C16H20CoN14S2 in P-1 by r2SCAN+rVV10 → elastic constant (C11) 20.8 GPa, elastic constant (C12) 12.2 GPa, elastic constant (C13) 13.9 GPa, elastic constant (C22) 18.7 GPa, elastic constant (C23) 16.7 GPa, elastic constant (C33) 38.3 GPa
rhombohedral ordered Hf₀.₇₅Ti₀.₂₅N in R3̄m, rhombohedral by r²SCAN → net moment 0.00 μB per atom
tetragonal MgSr₃BaKSbTe₄ in P4/nmm, tetragonal, temperature: 300 by Boltzmann equation in PET-MAD, on a structure that the potential relaxed and DFT didn't → mean lattice thermal conductivity at 300 K by the Boltzmann equation in a learned potential 4.02 W/(m K), lattice thermal conductivity in its best direction at 300 K by the Boltzmann equation in a learned potential 4.96 W/(m K), lattice thermal conductivity in its worst direction at 300 K by the Boltzmann equation in a learned potential 2.13 W/(m K), ratio of the best direction's lattice thermal conductivity to the worst's at 300 K by the Boltzmann equation in a learned potential 2.33, mean lattice thermal conductivity with one isotope of each element at 300 K by the Boltzmann equation in a learned potential 4.10 W/(m K), mean width of the phonons, as a share of their frequency, at 300 K by the Boltzmann equation in a learned potential 1.38 %
hexagonal Zr₃N₂S in P6₃/mmc, hexagonal by r²SCAN (remark: metallic, and in good metals electrons carry most of the heat) → electronic thermal conductivity by Wiedemann Franz at 300 K 15 W/(m K), bulk over shear modulus 1.63, longitudinal sound speed 7.58 km/s, transverse sound speed 4.41 km/s, mean sound speed 4.89 km/s, Debye temperature 606 K, minimum lattice thermal conductivity 1.6 W/(m K)
monoclinic C₃H₆BiI₂NS₂ in C2/c, monoclinic by r2SCAN+rVV10 → electron density of states mass 5.4 m_e, effective density of conduction states at 300 K 3.1e+20 per cm³, distance to the next conduction band 0.11 eV, hole mass 4.7 m_e, hole density of states mass 6.1 m_e, effective density of valence states at 300 K 3.8e+20 per cm³
tetragonal ordered MgSe₀.₂S₀.₈ in I4/mmm, tetragonal, (112) surface, MgS-terminated, with MgS, MgS and MgS beneath, from the bulk band edges by r²SCAN → surface electron affinity 2.35 eV
monoclinic Cd₃Te₂Se in Cc, monoclinic, substitutional vanadium on the cadmium site, 4a (0, 0.08, 0) by r2SCAN+rVV10 with HSE06 band edges → transition level above valence band (+1/0) 0.91 eV, transition level below conduction band (+1/0) 0.55 eV
hexagonal Rh₂Mg₃Ba in P6/mmm, hexagonal by r²SCAN → field gradient Vzz (Ba) 30.5 ×10²¹ V/m², field gradient's asymmetry (Ba) 0.00, quadrupole coupling size (Ba) 174 MHz, highest NQR line (Ba) 87.2 MHz, field gradient Vzz (Mg) 2.23 ×10²¹ V/m², field gradient's asymmetry (Mg) 0.25